## yttrium molybdenum nitride (YMo4N5) (#51)
DFT-r2SCAN results
conventional cell volume (Z = 8): 969.6 Å³
volume per atom: 12.12 Å³

## Ta-Ni-Zn compound Ta2Ni3Zn (#194)
SevenNet-0 (machine-learned potential) results
conventional cell volume (Z = 2): 161.4 Å³

## C7H6BNO2 (#14)
r2SCAN+rVV10 results
conventional cell volume (68 atoms): 649.4 Å³
volume per atom: 9.550 Å³

## InF3 (R-3c)
DFT-PBEsol results
conventional cell volume (hexagonal axes, Z = 6): 360.4 Å³

## ordered Al0.5Ga0.5Bi (#123)
DFT-PBEsol results
conventional cell volume: 98.17 Å³
number of atoms in the cell: 4

## hafnium nickel sulfide (Hf4Ni2S) (#12)
DFT-r2SCAN results
conventional cell volume: 246.5 Å³
number of formula units Z: 2

## Ti-Ir-Pt compound Ti3Ir2Pt (#123)
DFT-r2SCAN results
conventional cell volume: 90.54 Å³
number of atoms in the cell: 6
volume per atom: 15.09 Å³

## Ni-Pt-Ag-Au compound Ni2Pt4AgAu3 (#12)
r2SCAN+rVV10 results
conventional cell volume: 600.8 Å³
number of formula units Z: 4

## Sc-Ru-Zn compound ScRuZn5 (#123)
r2SCAN+D3(BJ)-ATM results
conventional cell volume (7 atoms): 114.8 Å³

## trirutile Fe2TeO6
r2SCAN+U results
conventional cell volume (Z = 2): 194.6 Å³

## V-Ni-Bi compound VNi6Bi (#123)
DFT-r2SCAN results
conventional cell volume: 98.10 Å³
number of atoms in the cell: 8

## Hg(HF)2(OH)F (#11)
r2SCAN+rVV10 results
conventional cell volume (Z = 2): 159.8 Å³

## cobalt manganese oxide (CoMnO2) (#227)
r2SCAN+U results
conventional cell volume (Z = 16): 657.9 Å³

## Hg4H2ClF2 (#2)
r2SCAN+rVV10 results
conventional cell volume: 175.1 Å³
number of formula units Z: 1
volume per atom: 19.46 Å³

## Ba5Bi3 (P63/mcm)
DFT-r2SCAN results
conventional cell volume (16 atoms): 723.7 Å³

## cobalt nickel silver antimonide (Co3NiAg2Sb8) (#8)
DFT-PBEsol results
conventional cell volume: 554.3 Å³
number of formula units Z: 2